Calculated properties

At the r²SCAN level, VFe2Pt2 (C2/m, monoclinic) ([010] axis strained uniaxially by -2%) (remark: doubtful) shows a density of states N(E) averaged over approximately E_F ± 0.2 eV of 0.685 states/eV per atom, a spin polarization around the Fermi energy of -22.62 % and a highest spin magnetic moment among all atomic sites of 2.996 Bohr magnetons. According to r2SCAN+D3(BJ)-ATM+SOC, Nb2GaC MAX phase (P63/mmc) (+1.5% biaxial strain in the (0001) plane) has a density of states N(E) averaged over approximately E_F ± 0.2 eV of 0.434 states/eV per atom, a strain-induced change in total energy of 5.724 meV/atom and a half-trace of the in-plane stress tensor (compression negative) of 4.027 GPa. According to GGA-PBEsol, Fr2Ni2Br3Cl3 (R-3m) has a density of states N(E) averaged over approximately E_F ± 0.2 eV of 0.430 states/eV per atom, a spin polarization around the Fermi energy of -27.29 % and a highest spin magnetic moment among all atomic sites of 0.282 Bohr magnetons. At the r2SCAN+rVV10 level, Zr2NbMoN4 (Pmm2, orthorhombic) shows a density of states N(E) averaged over approximately E_F ± 0.2 eV of 0.431 states/eV per atom. At the GGA-PBEsol level, BaRh2Sn (R-3m, rhombohedral) (+1.5% [0001] uniaxial strain, lateral dimensions fixed) shows a density of states N(E) averaged over approximately E_F ± 0.2 eV of 0.714 states/eV per atom, a Fermi velocity averaged over the Fermi surface of 4.324 10⁵ m/s, a strain-induced change in total energy of 1.451 meV/atom and a uniaxial stress (tension positive) of 1.254 GPa. According to HSE, ScGa2Al3 (P-4m2, tetragonal) has a density of states N(E) averaged over approximately E_F ± 0.2 eV of 0.408 states/eV per atom. At the LDA (VWN) level, Ta2CrFeRu2 (C2/m, monoclinic) ([100] axis strained uniaxially by +4.5%) shows a density of states N(E) averaged over approximately E_F ± 0.2 eV of 1.208 states/eV per atom, a spin polarization around the Fermi energy of -12.27 % and a highest spin magnetic moment among all atomic sites of 1.427 Bohr magnetons. According to MS-PBEl, Sc2C (P-3m1) (+1% biaxial strain in the (0001) plane) has a density of states N(E) averaged over approximately E_F ± 0.2 eV of 0.821 states/eV per atom, a Fermi velocity averaged over the Fermi surface of 2.135 10⁵ m/s, a strain-induced change in total energy of 2.392 meV/atom and a half-trace of the in-plane stress tensor (compression negative) of 2.286 GPa. At the GGA-PBEsol level, Ti2TaIn (P4/mmm, tetragonal) shows a density of states N(E) averaged over approximately E_F ± 0.2 eV of 0.980 states/eV per atom, a Fermi velocity averaged over the Fermi surface of 3.276 10⁵ m/s, an isotropic shear modulus μ (Hill approximation) of 58.38 GPa, a VRH-averaged elastic modulus E of 151.9 GPa, a single-crystal elastic constant C11 of 177.8 GPa and a single-crystal elastic constant C12 of 121.4 GPa. At the SCAN+rVV10 level, MoGa6 (Fm-3m, cubic) shows a density of states N(E) averaged over approximately E_F ± 0.2 eV of 0.804 states/eV per atom. At the SCAN+rVV10 level, Hf2TiAl (Fm-3m) shows a density of states N(E) averaged over approximately E_F ± 0.2 eV of 0.823 states/eV per atom, a Fermi velocity averaged over the Fermi surface of 3.209 10⁵ m/s, a spin polarization around the Fermi energy of -34.46 % and a highest spin magnetic moment among all atomic sites of 1.395 Bohr magnetons. At the GGA-PBEsol level, a Ca2CuO3(100) slab (Immm, orthorhombic) (4.8-Å-thick slab) shows a density of states N(E) averaged over approximately E_F ± 0.2 eV of 0.326 states/eV per atom.